DFT results

crystal & symmetry & functional & energy of mixing from CuSi2P3 and AgSi2P3 in the Imm2 structure [meV/atom] \\
\hline
CuAgSi$_4$P$_6$ & Cm & r²SCAN+D4 & 9.783 \\